Calculated properties

Crystal, Symmetry, measured, Method, Result
BaC2O4, P-1, -, r2SCAN shifted to the HSE06 gap, refractive index at 589 nm (at 43° from a) 1.55; refractive index at 589 nm (at 48° from a) 1.69; refractive index at 589 nm (at 35° from b) 1.85
monoclinic WSb2O6, No. 4, "WSb2O6 (tungstibite, P21212): density 6.9 g/cm³ (single crystal)", r2SCAN meta-GGA, energy above hull 0.0 meV/atom; cohesive energy 5.18 eV/atom; density 6.77 g/cm³; formation energy with spin-orbit coupling -1.815 eV/atom
rhombohedral RbLuSe2, No. 166, -, r2SCAN and r2SCAN+rVV10, highest polar longitudinal frequency 204 cm-1
hexagonal FeCoAs, No. 189, -, r2SCAN meta-GGA, mean Bader basin volume (Fe) 10.7 Å³; mean Bader basin volume (Co) 11.1 Å³; mean Bader basin volume (As) 15.6 Å³